DFT results

Within r²SCAN, SrMg2Cu2Ge2 (strontium magnesium copper germanide) (No. 166) is found to have a temperature coefficient of resistance (TCR) at 300 K of 0.36 % per K, a ρ(77 K) of 3.0 micro-ohm cm, a ρ_wire (8 nm, 300 K, best of three axes) of 35 micro-ohm cm, a current-weighted electron mean free path at 300 K of 14 nm, a Drude scattering time τ at 300 K of 19 fs and an electronic thermal conductivity from the Wiedemann–Franz law at 300 K of 39 W/m-K.